DFT results

triclinic Ca1 O12 Ti4 Y3 [P1, no. 1]; r2SCAN+U; effective density of valence states at 300 K: 5.2e+20 per cm³; distance to the next valence band of its spin: 0.02 eV; distance to the valence top of the other spin: 0.11 eV
triclinic Co12 O35 Sr18 [P1, no. 1]; r2SCAN+U; effective density of valence states at 300 K: 1.5e+20 per cm³; distance to the next valence band of its spin: 0.26 eV; distance to the valence top of the other spin: 0.11 eV
rhombohedral F6 K4 Mn1 [R-3c, no. 167]; r2SCAN+U; effective density of valence states at 300 K: 1.9e+21 per cm³; distance to the next valence band of its spin: 0.00 eV; distance to the valence top of the other spin: 2.97 eV
Ag2CuCoF6 [P21/c]; r2SCAN+U; effective density of valence states at 300 K: 1.6e+20 per cm³; distance to the next valence band of its spin: 0.00 eV; distance to the valence top of the other spin: 0.68 eV
orthorhombic Co1 Cs1 Gd1 O3 [Cmcm, no. 63]; r2SCAN+U; effective density of valence states at 300 K: 1.1e+20 per cm³; distance to the next valence band of its spin: 0.29 eV; distance to the valence top of the other spin: 0.54 eV
orthorhombic F8 Fe1 Na5 [Cmmm, no. 65]; r2SCAN+U; effective density of valence states at 300 K: 9.1e+20 per cm³; distance to the next valence band of its spin: 0.23 eV; distance to the valence top of the other spin: 0.60 eV
trigonal Al2 F9 V1 [P-3m1, no. 164]; r2SCAN+U; effective density of valence states at 300 K: 1.8e+21 per cm³; distance to the next valence band of its spin: 0.01 eV; distance to the valence top of the other spin: 2.97 eV
Am3O4Br [Cmcm]; r2SCAN; effective density of valence states at 300 K: 1.1e+21 per cm³; distance to the next valence band of its spin: 0.00 eV; distance to the valence top of the other spin: 2.61 eV